Simulation summary

[PBEsol against the same mixture relaxed again] Mg4Ni (space group I4/m), compare: mixture: PBEsol energy relative to the mixture of competing phases = 31 meV atom⁻¹